Calculated properties

Sr2ScRuO6 [C2/m]
functional: r²SCAN
bulk modulus: 166 GPa

minrecordite CaZn(CO3)2, oxygen vacancy defect
functional: HSE
remark: further charges may be stable
(0/+2) charge transition level above the VBM: 2.43 eV
(0/+2) charge transition level below the CBM: 3.75 eV
(-1/0) charge transition level above the VBM: 5.23 eV
(-1/0) charge transition level below the CBM: 0.95 eV

Cs3B6H12S4Br [P63mc]
functional: r²SCAN
minimum boron–hydrogen bond distance d_min: 1.21 Å
minimum boron–sulfur bond distance d_min: 1.92 Å
minimum cesium–hydrogen bond distance d_min: 3.11 Å
minimum cesium–bromine bond distance d_min: 3.61 Å

cubic perovskite BaNbO3
functional: GGA-PBEsol
line resistivity at 8 nm linewidth and 300 K (square cross-section): 18.8 μΩ cm

β-GaS [P63/mmc], bromine substitutional on sulfur, under the most favorable growth conditions for the defect
functional: r²SCAN+rVV10 with HSE06 band edges
energy of defect formation with the Fermi level at the gap centre: 1.01 eV

C16H32CoN2O16P4 [P-1]
functional: r²SCAN+rVV10
size of the Co NMR quadrupolar coupling CQ: 104 MHz
highest-frequency Co NQR line: 21.6 MHz

Sc4Ga3 [R-3]
functional: r²SCAN
average volume per atom: 19.5 Å³ per atom

Gd2Ru3Ge5 [Ibam]
functional: r²SCAN
product of resistivity and electron mean free path along the least favourable axis: 207 ×10⁻¹⁶ Ω m²

Ba3Ca4Sn4 [Immm], 119Sn Mössbauer spectrum
functional: r²SCAN
⟨δ⟩ relative to CaSnO3 or SnO2: 1.85 mm/s

V2MoFe [Fm-3m]
functional: BLYP
DOS near EF (about ±0.2 eV): 0.737 states/eV per atom
Voigt–Reuss–Hill shear modulus: 89.89 GPa
Young's modulus (Voigt–Reuss–Hill average): 235.5 GPa
second-order elastic constant C11: 387.3 GPa
second-order elastic constant C12: 116.4 GPa
second-order elastic constant C44: 67.92 GPa

CoMnTe [Cmcm]
functional: r²SCAN + SOC
orbital moment per Co atom (M ∥ a): 0.036 Bohr magnetons

Sc6Co5Ru [Immm]
functional: r²SCAN
ħω_p: 2.61 eV
root-mean-square Fermi velocity: 4.04 ×10⁵ m/s
λ × ρ0: 30.5 ×10⁻¹⁶ Ω m²
ωp,min: 2.11 eV
largest principal plasma frequency: 3.00 eV
ρ0λ along the best axis: 23.4 ×10⁻¹⁶ Ω m²

LaBi2F11 [Ibam]
functional: r²SCAN
product of resistivity and electron mean free path along the least favourable axis: 903 ×10⁻¹⁶ Ω m²

Mg2VN3 [C2/c]
functional: r²SCAN
convex hull distance ΔE_hull: 21 meV/atom
E_coh: 4.88 eV per atom
mass density: 3.52 g/cm3

C5H5ClCuN3O2 [P21/c]
functional: r²SCAN+rVV10
heat of formation: -0.19 eV per atom

Zr2MoAu [Fm-3m], +3% (001) biaxial strain, out-of-plane dimension fixed
functional: HSE
frequency of the lowest Γ-point optical mode (negative values denote imaginary frequencies): 108.6 cm⁻¹